DFT results

With DFT (r2SCAN), we obtain for Ti<sub>2</sub>ON in P4/mmm, #123 an imaginary part of the interband dielectric function at 0.5 eV of 110, an imaginary part of the interband dielectric function at 0.75 eV of 39, an imaginary part of the interband dielectric function at 1 eV of 21, an imaginary part of the interband dielectric function at 1.25 eV of 12, an imaginary part of the interband dielectric function at 1.5 eV of 7.7 and an imaginary part of the interband dielectric function at 2 eV of 3.7.

Calculations on LaCoSi<sub>2</sub> in R-3m, #166 with DFT (r2SCAN) yield an imaginary part of the interband dielectric function at 0.5 eV of 63, an imaginary part of the interband dielectric function at 0.75 eV of 34, an imaginary part of the interband dielectric function at 1 eV of 23, an imaginary part of the interband dielectric function at 1.25 eV of 16, an imaginary part of the interband dielectric function at 1.5 eV of 12 and an imaginary part of the interband dielectric function at 2 eV of 12.

With r²SCAN+rVV10, we obtain for CaBi<sub>2</sub>Cu<sub>2</sub>O<sub>4</sub>Se<sub>2</sub> in I4/mmm, #139 an imaginary part of the interband dielectric function at 0.5 eV of 19, an imaginary part of the interband dielectric function at 0.75 eV of 9.9, an imaginary part of the interband dielectric function at 1 eV of 6.2, an imaginary part of the interband dielectric function at 1.25 eV of 2.4, an imaginary part of the interband dielectric function at 1.5 eV of 1.5 and an imaginary part of the interband dielectric function at 2 eV of 1.2.

With DFT (r2SCAN), we obtain for Ba<sub>3</sub>Pd<sub>4</sub>In<sub>4</sub> in Immm, #71 an imaginary part of the interband dielectric function at 0.5 eV of 45, an imaginary part of the interband dielectric function at 0.75 eV of 31, an imaginary part of the interband dielectric function at 1 eV of 24, an imaginary part of the interband dielectric function at 1.25 eV of 21, an imaginary part of the interband dielectric function at 1.5 eV of 22 and an imaginary part of the interband dielectric function at 2 eV of 14.

With r²SCAN+rVV10, we obtain for tantalum(IV) selenide in C2/m, #12 an imaginary part of the interband dielectric function at 0.5 eV of 16, an imaginary part of the interband dielectric function at 0.75 eV of 14, an imaginary part of the interband dielectric function at 1 eV of 15, an imaginary part of the interband dielectric function at 1.25 eV of 17, an imaginary part of the interband dielectric function at 1.5 eV of 20 and an imaginary part of the interband dielectric function at 2 eV of 11.

Calculations on Ra<sub>2</sub>PtCmO<sub>6</sub> in Fm-3m, #225 with DFT (r2SCAN) yield an imaginary part of the interband dielectric function at 0.5 eV of 6.4, an imaginary part of the interband dielectric function at 0.75 eV of 8.4, an imaginary part of the interband dielectric function at 1 eV of 5.5, an imaginary part of the interband dielectric function at 1.25 eV of 1.8, an imaginary part of the interband dielectric function at 1.5 eV of 1.3 and an imaginary part of the interband dielectric function at 2 eV of 0.36.

With DFT (r2SCAN), we obtain for MgZn in Cmcm an imaginary part of the interband dielectric function at 0.5 eV of 85, an imaginary part of the interband dielectric function at 0.75 eV of 37, an imaginary part of the interband dielectric function at 1 eV of 24, an imaginary part of the interband dielectric function at 1.25 eV of 18, an imaginary part of the interband dielectric function at 1.5 eV of 37 and an imaginary part of the interband dielectric function at 2 eV of 30.

With DFT (r2SCAN), we obtain for Ta<sub>3</sub>SiC<sub>2</sub> in P6<sub>3</sub>/mmc, #194 an imaginary part of the interband dielectric function at 3 eV of 12 and an imaginary part of the interband dielectric function at 5 eV of 10.

Calculations on YPd<sub>2</sub>Ga<sub>5</sub> in Immm, #71 with DFT (r2SCAN) yield an imaginary part of the interband dielectric function at 3 eV of 14 and an imaginary part of the interband dielectric function at 5 eV of 6.2.

Calculations on MoGeAs in C2/m with DFT (r2SCAN) yield an imaginary part of the interband dielectric function at 3 eV of 22 and an imaginary part of the interband dielectric function at 5 eV of 17.

With DFT (r2SCAN), we obtain for Mg<sub>3</sub>Al<sub>5</sub> in P6<sub>3</sub>/mmc, #194 an imaginary part of the interband dielectric function at 0.5 eV of 180, an imaginary part of the interband dielectric function at 0.75 eV of 155, an imaginary part of the interband dielectric function at 1 eV of 111, an imaginary part of the interband dielectric function at 1.25 eV of 81, an imaginary part of the interband dielectric function at 1.5 eV of 48 and an imaginary part of the interband dielectric function at 2 eV of 24.

Calculations on Y<sub>5</sub>SnTe<sub>5</sub> in C2/m, #12 with r²SCAN+rVV10 yield an imaginary part of the interband dielectric function at 0.5 eV of 3.2, an imaginary part of the interband dielectric function at 0.75 eV of 3.4, an imaginary part of the interband dielectric function at 1 eV of 1.8, an imaginary part of the interband dielectric function at 1.25 eV of 3.4, an imaginary part of the interband dielectric function at 1.5 eV of 6.9 and an imaginary part of the interband dielectric function at 2 eV of 5.5.

Calculations on TaNbGaC in P-3m1, #164 with DFT (r2SCAN) yield an imaginary part of the interband dielectric function at 0.5 eV of 29, an imaginary part of the interband dielectric function at 0.75 eV of 26, an imaginary part of the interband dielectric function at 1 eV of 23, an imaginary part of the interband dielectric function at 1.25 eV of 22, an imaginary part of the interband dielectric function at 1.5 eV of 21 and an imaginary part of the interband dielectric function at 2 eV of 16.

Calculations on NbNiTeSe in Pmna, #53 with r²SCAN+rVV10 yield an imaginary part of the interband dielectric function at 3 eV of 12 and an imaginary part of the interband dielectric function at 5 eV of 7.4.

With DFT (r2SCAN), we obtain for ZrSnS<sub>2</sub> in R-3m, #166 an imaginary part of the interband dielectric function at 3 eV of 6.4 and an imaginary part of the interband dielectric function at 5 eV of 6.3.

Calculations on Sb<sub>2</sub>S in P-3m1, #164 with r²SCAN+rVV10 yield an imaginary part of the interband dielectric function at 3 eV of 24 and an imaginary part of the interband dielectric function at 5 eV of 6.4.

With r²SCAN+rVV10, we obtain for Cu<sub>2</sub>ScTe<sub>3</sub> in P2<sub>1</sub>/m, #11 an imaginary part of the interband dielectric function at 3 eV of 10 and an imaginary part of the interband dielectric function at 5 eV of 7.3.

With DFT (r2SCAN), we obtain for YAuGa in Imm2, #44 an imaginary part of the interband dielectric function at 3 eV of 11 and an imaginary part of the interband dielectric function at 5 eV of 8.8.

With DFT (r2SCAN), we obtain for Y<sub>2</sub>Ir<sub>3</sub>PdSi<sub>4</sub> in P-4m2, #115 an imaginary part of the interband dielectric function at 0.5 eV of 50, an imaginary part of the interband dielectric function at 0.75 eV of 53, an imaginary part of the interband dielectric function at 1 eV of 46, an imaginary part of the interband dielectric function at 1.25 eV of 34, an imaginary part of the interband dielectric function at 1.5 eV of 23 and an imaginary part of the interband dielectric function at 2 eV of 13.

With DFT (r2SCAN), we obtain for Rh<sub>3</sub>B in Cmcm, #63 an imaginary part of the interband dielectric function at 0.5 eV of 153, an imaginary part of the interband dielectric function at 0.75 eV of 86, an imaginary part of the interband dielectric function at 1 eV of 62, an imaginary part of the interband dielectric function at 1.25 eV of 43, an imaginary part of the interband dielectric function at 1.5 eV of 31 and an imaginary part of the interband dielectric function at 2 eV of 26.

Calculations on La5As4Br in I4/m with r²SCAN+rVV10 yield an imaginary part of the interband dielectric function at 3 eV of 6.5 and an imaginary part of the interband dielectric function at 5 eV of 6.9.

Calculations on Pd<sub>3</sub>Pt<sub>2</sub>Bi<sub>2</sub> in C2/m, #12 with DFT (r2SCAN) yield an imaginary part of the interband dielectric function at 0.5 eV of 106, an imaginary part of the interband dielectric function at 0.75 eV of 51, an imaginary part of the interband dielectric function at 1 eV of 40, an imaginary part of the interband dielectric function at 1.25 eV of 34, an imaginary part of the interband dielectric function at 1.5 eV of 29 and an imaginary part of the interband dielectric function at 2 eV of 21.

With DFT (r2SCAN), we obtain for vanadium disilicide in I4/mmm, #139 an imaginary part of the interband dielectric function at 3 eV of 16 and an imaginary part of the interband dielectric function at 5 eV of 31.

Calculations on Ag<sub>5</sub>Zn<sub>3</sub> in P4/mmm, #123 with DFT (r2SCAN) yield an imaginary part of the interband dielectric function at 0.5 eV of 52, an imaginary part of the interband dielectric function at 0.75 eV of 17, an imaginary part of the interband dielectric function at 1 eV of 10, an imaginary part of the interband dielectric function at 1.25 eV of 4.4, an imaginary part of the interband dielectric function at 1.5 eV of 2.3 and an imaginary part of the interband dielectric function at 2 eV of 1.8.